Computed values

r2SCAN+U, with HSE06's ε∞ predicts that rhombohedral calcium cobalt titanium oxide CaCoTi2O6 (R3, no. 146) has a highest vibration at Γ, with the longitudinal shift of 779 cm⁻¹ and a largest principal refractive index of 2.21.
r2SCAN+U, with HSE06's ε∞ predicts that Cu2NiSiO5 (C2/m) has a highest vibration at Γ, with the longitudinal shift of 1017 cm⁻¹.
r2SCAN+U, with PBEsol+U's ε∞ predicts that orthorhombic gadolinium molybdenum oxide Gd4Mo4O11 (Pbam, no. 55) has a highest vibration at Γ, with the longitudinal shift of 672 cm⁻¹ and a largest principal refractive index of 2.68.